First-principles data

At the r2SCAN+rVV10, from the Fermi surface level, Ti₅CuSb₂ (I4/mcm, #140) shows an average plasma frequency of 2.43 eV.
At the r2SCAN, from the Fermi surface level, Zr₃Ru₂Rh₄B₆ (P1, #1) shows an average plasma frequency of 1.61 eV.